Q: What does r2SCAN give for AgAu$_{4}$LaMg$_{2}$ (#166)?
A: The total DOS at the Fermi energy calculated with SOC is 0.38 per eV per atom.

Task: estimate the r2SCAN+rVV10 with HSE06 band edges result for P-6m2 LiPd(10-10) on Pnnm In4Te3(010) (remark: this method failed a lab check: a barrier's change between two metals on one substrate).
Answer: Schottky barrier height for electrons 0.205 eV and Schottky barrier height for holes 0.261 eV

Task: estimate the r2SCAN+U result for GaMoO$_{6}$V (#102).
Answer: bulk/shear modulus ratio 2.02, P-wave velocity V$_{P}$ 8.53 km/s, transverse acoustic velocity 4.66 km/s, mean sound velocity v$_{m}$ 5.19 km/s, Θ$_{D}$ 710 K and κ$_{L}$,min 2.1 W/m-K

Task: estimate the r2SCAN result for Sr3CePu2N6 (C2/m).
Answer: cerium site moment 0.09 Bohr magnetons and plutonium site moment 3.76 Bohr magnetons

Task: estimate the r2SCAN+rVV10 result for S$_{4}$TiZr (#10).
Answer: elastic modulus c$_{11}$ 150 GPa, elastic modulus c$_{12}$ 29.8 GPa, elastic modulus c$_{13}$ 9.2 GPa, elastic modulus c$_{22}$ 149 GPa, elastic modulus c$_{23}$ 9.0 GPa and elastic modulus c$_{33}$ 39.3 GPa

Task: estimate the r2SCAN with HSE06 band edges result for a H$_{i}$ center in BiO$_{9}$Sb$_{3}$ (#11) (atomic chemical potentials pinned by the products of host decomposition) (remark: further charges may be stable).
Answer: formation energy for E$_{F}$ in the middle of the band gap -0.56 eV

Task: estimate the r2SCAN+rVV10 result for La5Sn2OSe (P4/mmm).
Answer: total spin magnetic moment with spin-orbit coupling 0.86 μB per formula unit

Q: What does r2SCAN give for GeMgZn (#129)?
A: The interband ε$_{2}$ averaged over 800–2500 nm is 9.7.

Q: What does r2SCAN give for MnNaS$_{3}$Yb (#11)?
A: The net magnetization is 0.00 μ_B/atom.

Task: estimate the r2SCAN result for NPt$_{2}$Sr$_{6}$ (#14).
Answer: unscreened plasma frequency 1.79 eV, Fermi-surface rms average of v$_{F}$ 2.86 ×10⁵ m/s, bulk resistivity × electron mean free path 45.5 ×10⁻¹⁶ Ω m², minimum plasma frequency 1.65 eV, ħω_p (max) 1.94 eV and ρλ along the most favorable axis 39.5 ×10⁻¹⁶ Ω m²

Task: estimate the r2SCAN+rVV10 result for Cl$_{5}$RhY$_{4}$ (#12).
Answer: main component V$_{zz}$ of the EFG tensor at Rh 10.7 ×10²¹ V/m² and EFG asymmetry (Rh) 0.40

Q: What does r2SCAN + spin-orbit coupling give for CuScAs2O7 (C2) (remark: The undoped crystal's own electrons and holes change the coefficient by 10 μV/K or more up to 10¹⁹ per cm³ at 600 K and up to 10²⁰ at 900 K, and the second set's often at heavier doping and lower temperature too. Those values, of which some even have their sign reversed, hang on the gap, and on giving electrons and holes the same relaxation time. r2SCAN usually makes a gap too narrow. HSE06 gives these bands a gap of 2.11 eV; The holes are so heavy that they may hop rather than move in bands, which the calculation assumes)?
A: The intrinsic S(600 K) along the σ$_{max}$ axis is -385 μV/K, the intrinsic S(900 K) along the σ$_{max}$ axis is -286 μV/K, the 600 K undoped thermopower along the axis of second-highest σ is -477 μV/K, the 900 K undoped thermopower along the axis of second-highest σ is -334 μV/K, the S (undoped, third-best conducting axis, 600 K) is -394 μV/K and the S (undoped, third-best conducting axis, 900 K) is -287 μV/K.

Task: estimate the r2SCAN+rVV10 result for TlSbO3 (P-31c).
Answer: Sb 5p PDOS per atom integrated over occupied states 1.1, antimony 5p band centre (filled states only, valence band top at zero) -5.32 eV, O 2p PDOS per atom integrated over occupied states 5.0 and oxygen 2p band centre (filled states only, valence band top at zero) -3.32 eV

Task: estimate the HSE06 result for a nearest-neighbor Ca$_{Al}$–C$_{Al}$ pair in sapphire (Al$_{2}$O$_{3}$) (remark: C_Al–Ca_Al(-6) can rearrange into a lower defect; C_Al–Ca_Al(-6) has rearranged away from the named sites; the host may rearrange around C_Al–Ca_Al(-6); C_Al–Ca_Al(-6) may not be converged; the host may rearrange around C_Al(-3)).
Answer: binding energy of the complex for (C$_{Al}$-Ca$_{Al}$)$^{6-}$ from C$_{Al}^{3-}$ + Ca$_{Al}^{-}$ + 2 e⁻ (positive means attraction) 0.73 eV

Task: estimate the HSE12 result for a (010) slab of FHfS$_{2}$Tl (#11) (3.6 Å thick film).
Answer: calculated E$_{g}$ 3.29 eV

Task: estimate the r2SCAN result for aragonite-type BLaO$_{3}$.
Answer: electron effective mass along the b axis 7.2 mₑ, c-axis electron effective mass 16 mₑ and electron effective mass along the a axis 36 mₑ